Simulation summary

Calculations on Ba2PuO6 (space group #12) with DFT-HSE06 yield a computed direct band gap of 0.94 eV.

With DFT-HSE06, we obtain for C12H11FeNO5S (space group #2) a computed direct band gap of 3.92 eV and a computed E_gap with SO coupling of 3.90 eV.

Calculations on BiSbSe3 (space group #62) with r²SCAN+rVV10 yield a computed direct band gap of 1.16 eV and a computed E_gap with SO coupling of 0.69 eV.

Calculations on CeMgInBr6 (space group P-31c) with DFT-HSE06 yield a computed direct band gap of 3.84 eV.

With r²SCAN+rVV10, we obtain for BaCa2MgTe4 (space group Cmcm) a computed direct band gap of 2.02 eV and a computed E_gap with SO coupling of 1.54 eV.

With DFT-HSE06, we obtain for SrAcAgS3 (space group #63) a computed direct band gap of 3.16 eV, a computed E_gap with SO coupling of 2.92 eV and a computed SOC-corrected minimum direct gap of 3.16 eV.

With DFT-HSE06, we obtain for C12H18Cl4N2OZn (space group P-1) a computed direct band gap of 5.44 eV and a computed E_gap with SO coupling of 5.40 eV.

Calculations on Cd2B2O5 (space group #2) with GW (G0W0@r²SCAN) yield a computed direct band gap of 5.15 eV, a spectral weight of the quasiparticle peak at the VBM of 0.78, a quasiparticle weight at the conduction band minimum of 0.85, a computed E_gap with SO coupling of 5.12 eV and a computed SOC-corrected minimum direct gap of 5.15 eV.

With GW (G0W0@r²SCAN), we obtain for Bi2Se2S (space group R3m) a computed direct band gap of 1.12 eV, a spectral weight of the quasiparticle peak at the VBM of 0.75, a quasiparticle weight at the conduction band minimum of 0.79, a computed E_gap with SO coupling of 0.47 eV and a computed SOC-corrected minimum direct gap of 0.47 eV.

With DFT-r2SCAN, we obtain for Pb2SnF8 (space group #12) a computed direct band gap of 4.78 eV and a computed E_gap with SO coupling of 4.43 eV.

With DFT-HSE06, we obtain for TlAg3ZrTe4 (space group #215) a computed direct band gap of 2.59 eV, a computed E_gap with SO coupling of 2.00 eV and a computed SOC-corrected minimum direct gap of 2.43 eV.

With DFT-HSE06, we obtain for CaI4 (space group #2) a computed direct band gap of 2.17 eV.

Calculations on Sr3Cr2O8 (space group R-3m) with r²SCANh yield a computed direct band gap of 1.55 eV.

With DFT-HSE06, we obtain for US2Cl2 (space group C2/m) a computed direct band gap of 2.67 eV.

With DFT-HSE06, we obtain for Ba2In5As5 (space group #62) a computed direct band gap of 0.60 eV and a computed E_gap with SO coupling of 0.60 eV.

With DFT-HSE06, we obtain for ScWReO8 (space group P3m1) a computed direct band gap of 4.71 eV, a computed E_gap with SO coupling of 4.65 eV and a computed SOC-corrected minimum direct gap of 4.65 eV.

Calculations on Al2SnBr8 (space group #12) with DFT-HSE06 yield a computed direct band gap of 4.20 eV, a computed E_gap with SO coupling of 3.77 eV and a computed SOC-corrected minimum direct gap of 4.08 eV.

Calculations on CoPd2ZrO6 (space group #8) with r²SCAN+U yield a computed direct band gap of 0.40 eV.

Calculations on PuVCl5 (space group #11) with DFT-HSE06 yield a computed direct band gap of 2.27 eV.

Calculations on KSrCuBr5 (space group C2/c) with r²SCAN+U+rVV10 yield a computed direct band gap of 1.02 eV.

Calculations on C9H9ClN2O2 (space group #2) with DFT-HSE06 yield a computed direct band gap of 3.47 eV and a computed E_gap with SO coupling of 3.38 eV.

With GW (G0W0@r²SCAN), we obtain for Li2SrSiO4 (space group P3121) a computed direct band gap of 8.05 eV, a spectral weight of the quasiparticle peak at the VBM of 0.80, a quasiparticle weight at the conduction band minimum of 0.87, a computed E_gap with SO coupling of 7.83 eV and a computed SOC-corrected minimum direct gap of 8.05 eV.

With DFT-HSE06, we obtain for xenotime HoPO4 (remark: 4f levels left out) a computed direct band gap of 8.06 eV.

Calculations on K2AgVS4 (space group #70) (lattice parameters and atomic positions from r2SCAN+rVV10) with PBE0 yield a computed direct band gap of 3.13 eV.